Computed values

r2SCAN meta-GGA gives MoIrZn in P4mm a convex hull distance ΔE_hull of 58 meV/atom, an energy of cohesion of 4.96 eV/atom, a density of states at the Fermi level of 0.39 per eV per atom, a bare Sommerfeld coefficient of 2.73 mJ/(mol K²), a mass per unit volume of 13.59 g/cm^3 and a heat of formation with spin-orbit effects included of -0.211 eV/atom.
r2SCAN+rVV10 predicts that RbMnP2Se7 in P1 has a convex hull distance ΔE_hull of 34 meV/atom, an energy of cohesion of 3.25 eV/atom, a density of states at the Fermi level of 0.12 per eV per atom, a bare Sommerfeld coefficient of 3.1 mJ/(mol K²) and a mass per unit volume of 4.21 g/cm^3.
r2SCAN meta-GGA gives HfNi4Ir in F-43m a convex hull distance ΔE_hull of 1 meV/atom, an energy of cohesion of 5.76 eV/atom, a density of states at the Fermi level of 0.63 per eV per atom, a bare Sommerfeld coefficient of 8.94 mJ/(mol K²), a mass per unit volume of 13.49 g/cm^3 and a heat of formation with spin-orbit effects included of -0.418 eV/atom.
r2SCAN meta-GGA gives BaPtAgIn in R3m a convex hull distance ΔE_hull of 55 meV/atom, an energy of cohesion of 3.82 eV/atom, a density of states at the Fermi level of 0.51 per eV per atom, a bare Sommerfeld coefficient of 4.80 mJ/(mol K²), a mass per unit volume of 8.50 g/cm^3 and a heat of formation with spin-orbit effects included of -0.558 eV/atom.
r2SCAN, harmonic, at constant volume gives RbZr2N3 in P-3m1 a molar heat capacity at constant volume at 298 K (harmonic, r²SCAN) of 119.4 J/(mol K).
r2SCAN meta-GGA predicts that La2PdCu4Ga3 in P-4m2 has a convex hull distance ΔE_hull of 59 meV/atom, an energy of cohesion of 4.06 eV/atom, a density of states at the Fermi level of 0.59 per eV per atom, a bare Sommerfeld coefficient of 14.0 mJ/(mol K²) and a mass per unit volume of 7.68 g/cm^3.
PBEsol+DMFT gives SrNi2Mg3 in P6/mmm a Sommerfeld coefficient γ of 7.680 mJ/(mol K²).
r2SCAN meta-GGA gives Sr3Pd4Ga2 in C2/m a convex hull distance ΔE_hull of 11 meV/atom, an energy of cohesion of 3.77 eV/atom, a density of states at the Fermi level of 0.47 per eV per atom, a bare Sommerfeld coefficient of 9.90 mJ/(mol K²) and a mass per unit volume of 6.57 g/cm^3.
In the lab, CaSiO3 (P-1) shows a standard entropy of 82 J/(mol K) (β, wollastonite, triclinic, 298 K). r2SCAN meta-GGA predicts that breyite (CaSiO3) in P-1 has a S_vib(50 K) of 4.0 J/(mol K), a S_vib(100 K) of 18.0 J/(mol K), a S_vib(200 K) of 52.0 J/(mol K), a S_vib(298 K) of 82.0 J/(mol K), a S_vib(600 K) of 151.0 J/(mol K) and a S_vib(1000 K) of 209.5 J/(mol K).
r2SCAN+rVV10 gives ZrOTe in P4/nmm a S_vib(50 K) of 8.7 J/(mol K), a S_vib(100 K) of 28.2 J/(mol K), a S_vib(200 K) of 60.9 J/(mol K), a S_vib(298 K) of 85.2 J/(mol K), a S_vib(600 K) of 133.5 J/(mol K) and a S_vib(1000 K) of 170.7 J/(mol K).
r2SCAN meta-GGA predicts that BaIn in Cmmm has a convex hull distance ΔE_hull of 28 meV/atom, an energy of cohesion of 2.77 eV/atom, a density of states at the Fermi level of 0.60 per eV per atom, a bare Sommerfeld coefficient of 2.82 mJ/(mol K²) and a mass per unit volume of 5.54 g/cm^3.
r2SCAN meta-GGA gives LaLuO3 in R-3 a S_vib(50 K) of 12.0 J/(mol K), a S_vib(100 K) of 37.5 J/(mol K), a S_vib(200 K) of 86.5 J/(mol K), a S_vib(298 K) of 125.5 J/(mol K), a S_vib(600 K) of 204.5 J/(mol K) and a S_vib(1000 K) of 266.5 J/(mol K).
r2SCAN, harmonic, at constant volume predicts that Li3BiS3 in R-3 has a molar heat capacity at constant volume at 298 K (harmonic, r²SCAN) of 155.4 J/(mol K).
PBEsol+DMFT gives D022 NbPd3 in I4/mmm a Sommerfeld coefficient γ of 5.480 mJ/(mol K²).
PBEsol+DMFT predicts that TiAgAu in I4mm has a Sommerfeld coefficient γ of 7.314 mJ/(mol K²).
PBEsol+DMFT gives LaTiRh2Zn in I-4m2 a Sommerfeld coefficient γ of 7.720 mJ/(mol K²).